Ta₂VCN₂ (Ama2, no. 40) was studied in PBEsol+DMFT, where its γ equals 4.314 mJ/(mol K²).
ZnLaRu2Ge2 (P4mm) was studied in PBEsol+DMFT, where its γ equals 5.832 mJ/(mol K²).
Within PBEsol+DMFT, Pt2NbS6 (C2/m) is found to have a γ of 16.848 mJ/(mol K²).
NiSbSn (R3̄m, no. 166) (-1% (0001) biaxial strain) was studied in PBEsol+DMFT, where its γ equals 4.005 mJ/(mol K²).
Within PBEsol+DMFT, PtPdGe₂ (Pmn2₁, no. 31) is found to have a γ of 2.400 mJ/(mol K²).
GdRu₂Si₂ (I4/mmm, no. 139) was studied in PBEsol+DMFT, where its γ equals 5.835 mJ/(mol K²).
Within PBEsol+DMFT, Nb₂P₃ (Cmcm, no. 63) is found to have a γ of 6.805 mJ/(mol K²).
TaTi2 (Fd-3m) was studied in PBEsol+DMFT, where its γ equals 23.295 mJ/(mol K²).
TaWMo₂ (Immm, no. 71) was studied in PBEsol+DMFT, where its γ equals 3.944 mJ/(mol K²).
Within PBEsol+DMFT, ScTiMn₄ (F4̄3m, no. 216) (-3% biaxial strain parallel to (111), zero out-of-plane strain) is found to have a γ of 33.360 mJ/(mol K²).
Ta₂NiAs (P2₁/m, no. 11) (+2% (100) biaxial strain) was studied in PBEsol+DMFT, where its γ equals 5.428 mJ/(mol K²).
TaTiVHfS8 (P2/m) was studied in PBEsol+DMFT, where its γ equals 57.41 mJ/(mol K²).
Rh₄NiCu (P3m1, no. 156) (-2.4% uniaxial deformation along [0001]) was studied in PBEsol+DMFT, where its γ equals 44.586 mJ/(mol K²).
Sc₂RuIr (Fm3̄m, no. 225) was studied in PBEsol+DMFT, where its γ equals 4.544 mJ/(mol K²).
Pt₇Ni₄ (P1̄, no. 2) was studied in PBEsol+DMFT, where its γ equals 82.26 mJ/(mol K²).
A (100)-oriented surface of TiIn (Pmma, no. 51) (d_slab = 9.7 Å) was studied in PBEsol+DMFT, where its γ equals 14.882 mJ/(mol K²).
Within PBEsol+DMFT, dinickel silicide (Ni2Si) (Fm3̄m, no. 225) is found to have a γ of 6.729 mJ/(mol K²).
Within PBEsol+DMFT, TiPtSe4 (P2/m) (on the lattice of TiPtS4) is found to have a γ of 2.028 mJ/(mol K²).
ScZrTiNbC₄ (Imma, no. 74) was studied in PBEsol+DMFT, where its γ equals 3.024 mJ/(mol K²).
LaTi₂AlC (P4/mmm, no. 123) was studied in PBEsol+DMFT, where its γ equals 18.105 mJ/(mol K²).
CoAu₂AgIn (P3m1, no. 156) was studied in PBEsol+DMFT, where its γ equals 23.030 mJ/(mol K²).
Within PBEsol+DMFT, Pd₃Zn (Pmmm, no. 47) (at the lattice parameters of Rh₃Zn) is found to have a γ of 3.744 mJ/(mol K²).
Within PBEsol+DMFT, Sc3NbCo4 (P4/mmm) (remark: doubtful: the result may owe much to the strain of another method's geometry) is found to have a γ of 35.528 mJ/(mol K²).
Within PBEsol+DMFT, Nb₆PtAl (Pm3̄, no. 200) is found to have a γ of 40.960 mJ/(mol K²).
CoPt₂Al₄ (R3̄m, no. 166) (+2.4% (0001) biaxial strain) was studied in PBEsol+DMFT, where its γ equals 3.178 mJ/(mol K²).
Co₂Cu₂Ni (P1̄, no. 2) was studied in PBEsol+DMFT, where its γ equals 94.30 mJ/(mol K²).
LaRhNiGa₂ (P4/nmm, no. 129) was studied in PBEsol+DMFT, where its γ equals 7.830 mJ/(mol K²).
Within PBEsol+DMFT, niobium subcarbide (Nb2C) (P3̄m1, no. 164) is found to have a γ of 2.928 mJ/(mol K²). Measurements on NbC0.5 (alloy, orthorhombic) find a Sommerfeld coefficient of 0.839 mJ/(mol K²).
VCuAs (P4/nmm, no. 129) was studied in PBEsol+DMFT, where its γ equals 5.793 mJ/(mol K²).
The (11-20) surface of PdAu2 (R-3m) (5.7 Å film) was studied in PBEsol+DMFT (remark: doubtful: the k-mesh, or the interpolation on it, may be too coarse), where its γ equals 4.533 mJ/(mol K²).
Ta3Fe (P4/mmm) was studied in PBEsol+DMFT, where its γ equals 9.080 mJ/(mol K²).
Within PBEsol+DMFT, NbCo₃ (Fmmm, no. 69) is found to have a γ of 32.704 mJ/(mol K²).